## Te (P3121), at 0.5 GPa
PBEsol results
entropy S at T = 298.15 K: 48.41 J/(mol K)
measured: Te (A8, P3121) at ambient pressure: standard entropy = 49.497 J/(mol K) (298.15 K)

## Ta2Co2Ir (P4/mbm)
r2SCAN results
energy above the convex hull: 21 meV/atom
cohesive energy Ec: 6.82 eV/atom
density of states at the Fermi energy: 0.37 per eV per atom
unrenormalized Sommerfeld coefficient γ0: 4.40 mJ/(mol K²)
ρ: 15.91 g/cm^3
ΔHf (incl. SOC): -0.336 eV/atom

## Mg2Pt6B (Fm-3m)
r2SCAN results
energy above the convex hull: 0.0 meV/atom
cohesive energy Ec: 5.56 eV/atom
density of states at the Fermi energy: 0.47 per eV per atom
unrenormalized Sommerfeld coefficient γ0: 10.08 mJ/(mol K²)
ρ: 15.49 g/cm^3
ΔHf (incl. SOC): -0.662 eV/atom

## NiPd4Se (C2/m), on the lattice of Pd4PtSe
PBEsol+DMFT results
electronic specific heat coefficient: 20.634 mJ/(mol K²)

## MgNi2Al (Fm-3m)
PBEsol+DMFT results
electronic specific heat coefficient: 5.828 mJ/(mol K²)

## SrNiPdSi (P-3m1)
PBEsol+DMFT results
electronic specific heat coefficient: 6.128 mJ/(mol K²)

## MgTi3N (Pm-3m)
r2SCAN results
lowest optical phonon frequency at Γ (imaginary shown as negative): 196.4 1/cm
average linear CTE at 300 K: 7.112 ppm/°C
mode-averaged Grüneisen parameter at T = 300 K: 1.314
isobaric heat capacity Cp at T = 300 K: 107.45 J/(mol K)
entropy S at T = 298.15 K: 111.00 J/(mol K)

## MnPt6In (P4/mmm)
r2SCAN results
energy above the convex hull: 5 meV/atom
cohesive energy Ec: 5.43 eV/atom
density of states at the Fermi energy: 0.79 per eV per atom
unrenormalized Sommerfeld coefficient γ0: 14.88 mJ/(mol K²)
ρ: 17.87 g/cm^3
ΔHf (incl. SOC): -0.440 eV/atom

## Ba3TeSe2 (P-3m1)
r2SCAN+rVV10 results
phonon entropy at 50 K: 49.8 J/(mol K)
phonon entropy at 100 K: 126.6 J/(mol K)
phonon entropy at 200 K: 222.0 J/(mol K)
phonon entropy at 298 K: 279.6 J/(mol K)
phonon entropy at 600 K: 383.4 J/(mol K)
phonon entropy at 1000 K: 459.6 J/(mol K)

## NiRhCu2 (C2/m)
r2SCAN results
energy above the convex hull: 52 meV/atom
cohesive energy Ec: 4.42 eV/atom
density of states at the Fermi energy: 0.87 per eV per atom
unrenormalized Sommerfeld coefficient γ0: 8.24 mJ/(mol K²)
ρ: 10.08 g/cm^3

## BaMg (Imma)
r2SCAN results
energy above the convex hull: 46 meV/atom
cohesive energy Ec: 1.90 eV/atom
density of states at the Fermi energy: 1.04 per eV per atom
unrenormalized Sommerfeld coefficient γ0: 4.90 mJ/(mol K²)
ρ: 3.27 g/cm^3

## Cu3Nb(PO4)4 (Pm)
r2SCAN results
energy above the convex hull: 87 meV/atom
cohesive energy Ec: 5.16 eV/atom
density of states at the Fermi energy: 0.09 per eV per atom
unrenormalized Sommerfeld coefficient γ0: 4.8 mJ/(mol K²)
ρ: 3.63 g/cm^3

## Mo4Cr2Zn3C3 (C2/c)
r2SCAN results
energy above the convex hull: 125 meV/atom
cohesive energy Ec: 4.73 eV/atom
density of states at the Fermi energy: 0.40 per eV per atom
unrenormalized Sommerfeld coefficient γ0: 11.3 mJ/(mol K²)
ρ: 7.88 g/cm^3

## TeSO4 (Cc)
r2SCAN+rVV10, harmonic, at constant volume results
harmonic vibrational heat capacity at 298 K calculated with r2SCAN: 108.6 J/(mol K)

## SrCu2PF8 (P-1)
PBEsol+DMFT results
electronic specific heat coefficient: 9.20 mJ/(mol K²)

## Sr2YSnN3 (C2/m)
PET-MAD, harmonic, at constant volume, on a structure that the potential relaxed and DFT didn't results
constant-volume heat capacity CV at 298 K (MLIP, harmonic approximation): 151.2 J/(mol K)

## TiGa2, (001) film, about 12 Å thick
PBEsol+DMFT results
electronic specific heat coefficient: 3.081 mJ/(mol K²)

## Y4C2Te (R-3m)
r2SCAN+rVV10 results
energy above the convex hull: 55 meV/atom
cohesive energy Ec: 5.81 eV/atom
density of states at the Fermi energy: 0.44 per eV per atom
unrenormalized Sommerfeld coefficient γ0: 7.21 mJ/(mol K²)
ρ: 5.26 g/cm^3
ΔHf (incl. SOC): -0.768 eV/atom

## Ba5Sb2O2 (P4/mmm)
r2SCAN, harmonic results
ratio of the frequencies just above and just below the lowest phonon gap in r2SCAN (1 for a gapless spectrum): 1.06
zero-point energy EZP from r2SCAN phonons: 21.4 meV/atom
harmonic vibrational entropy at 298 K from r2SCAN: 409.5 J/(mol K)

## Fe3Ga IMC
r2SCAN results
volumetric change from elements to compound: -11.40 %
enthalpy of formation from the elements: -48.76 kJ/mol
E_hull (compound itself excluded from the hull): -28.80 kJ/mol
Young modulus: 162.400 GPa
bulk modulus: 172.6 GPa
modulus of rigidity (G): 60.5 GPa

## Ba3Rh8B6 (Fmmm)
r2SCAN results
energy above the convex hull: 0.0 meV/atom
cohesive energy Ec: 5.63 eV/atom
density of states at the Fermi energy: 0.27 per eV per atom
unrenormalized Sommerfeld coefficient γ0: 10.9 mJ/(mol K²)
ρ: 8.65 g/cm^3

## YbPuRu2 (R-3m)
r2SCAN results
energy above the convex hull: 0.0 meV/atom
cohesive energy Ec: 4.70 eV/atom
density of states at the Fermi energy: 1.17 per eV per atom
unrenormalized Sommerfeld coefficient γ0: 11.00 mJ/(mol K²)
ρ: 13.23 g/cm^3

## HfPd3Pt4 (Immm)
r2SCAN results
energy above the convex hull: 51 meV/atom
cohesive energy Ec: 5.71 eV/atom
density of states at the Fermi energy: 0.60 per eV per atom
unrenormalized Sommerfeld coefficient γ0: 11.36 mJ/(mol K²)
ρ: 17.06 g/cm^3
ΔHf (incl. SOC): -0.528 eV/atom

## MgIn4 (C2)
r2SCAN results
cohesive energy Ec: 2.29 eV/atom
density of states at the Fermi energy: 0.43 per eV per atom
unrenormalized Sommerfeld coefficient γ0: 5.10 mJ/(mol K²)
ρ: 6.19 g/cm^3